Task: estimate the HSE06 + spin-orbit coupling result for hole-type charge carriers in natisite-type lithium titanosilicate.
Answer: Seebeck coefficient at 300 K (doping 1e+18 per cm³) 553 μV/K, Seebeck coefficient at 300 K (doping 1e+19 per cm³) 356 μV/K, Seebeck coefficient at 300 K (doping 1e+20 per cm³) 172 μV/K and Seebeck coefficient at 300 K (doping 1e+21 per cm³) 50 μV/K

Q: What does r2SCAN + spin-orbit coupling give for n-type carriers in Cu₄CdZnSn₂S₈ in P4̄2m (remark: The undoped crystal's own electrons and holes change the coefficient by 10 μV/K or more up to 10¹⁸ per cm³ at 600 K and up to 10¹⁹ at 900 K, and the second set's often at heavier doping and lower temperature too. Those values hang on the gap, and on giving electrons and holes the same relaxation time. r2SCAN usually makes a gap too narrow. HSE06 gives these bands a gap of 1.13 eV)?
A: The Seebeck coefficient at 300 K (doping 1e+18 per cm³) is -207 μV/K, the Seebeck coefficient at 300 K (doping 1e+19 per cm³) is -76 μV/K and the Seebeck coefficient at 300 K (doping 1e+20 per cm³) is -31 μV/K.

Task: estimate the r2SCAN + spin-orbit coupling result for holes in Mg2Cd3Se5 in I-4m2.
Answer: Seebeck coefficient at 300 K (doping 1e+18 per cm³) 519 μV/K, Seebeck coefficient at 300 K (doping 1e+19 per cm³) 327 μV/K, Seebeck coefficient at 300 K (doping 1e+20 per cm³) 161 μV/K and Seebeck coefficient at 300 K (doping 1e+21 per cm³) 52 μV/K

Q: What does HSE06 + spin-orbit coupling give for hole-type charge carriers in Pb₃GeO₅ in P2₁?
A: The Seebeck coefficient at 300 K (doping 1e+18 per cm³) is 574 μV/K, the Seebeck coefficient at 300 K (doping 1e+19 per cm³) is 378 μV/K, the Seebeck coefficient at 300 K (doping 1e+20 per cm³) is 194 μV/K and the Seebeck coefficient at 300 K (doping 1e+21 per cm³) is 63 μV/K.

Task: estimate the r2SCAN + spin-orbit coupling result for electrons in monoclinic Dy2O3 in C2/m.
Answer: Seebeck coefficient at 300 K (doping 1e+18 per cm³) -503 μV/K, Seebeck coefficient at 300 K (doping 1e+19 per cm³) -308 μV/K, Seebeck coefficient at 300 K (doping 1e+20 per cm³) -133 μV/K and Seebeck coefficient at 300 K (doping 1e+21 per cm³) -47 μV/K

Task: estimate the r2SCAN + spin-orbit coupling result for hole-type charge carriers in monoclinic double perovskite Sr₂InNbO₆.
Answer: Seebeck coefficient at 300 K (doping 1e+18 per cm³) 740 μV/K, Seebeck coefficient at 300 K (doping 1e+19 per cm³) 542 μV/K, Seebeck coefficient at 300 K (doping 1e+20 per cm³) 345 μV/K and Seebeck coefficient at 300 K (doping 1e+21 per cm³) 158 μV/K

Q: What does r2SCAN + spin-orbit coupling give for hole-type charge carriers in C₁₆H₁₆I₂O₁₄Zn₂ in C2 (remark: The holes are so heavy that they may hop rather than move in bands, which the calculation assumes)?
A: The Seebeck coefficient at 300 K (doping 1e+18 per cm³) is 671 μV/K, the Seebeck coefficient at 300 K (doping 1e+19 per cm³) is 473 μV/K, the Seebeck coefficient at 300 K (doping 1e+20 per cm³) is 274 μV/K and the Seebeck coefficient at 300 K (doping 1e+21 per cm³) is 66 μV/K.

Q: What does r2SCAN + spin-orbit coupling give for n-type carriers in SrCd₂P₂ in P3̄m1?
A: The Seebeck coefficient at 300 K (doping 1e+18 per cm³) is -344 μV/K, the Seebeck coefficient at 300 K (doping 1e+19 per cm³) is -198 μV/K, the Seebeck coefficient at 300 K (doping 1e+20 per cm³) is -69 μV/K and the Seebeck coefficient at 300 K (doping 1e+21 per cm³) is -40 μV/K.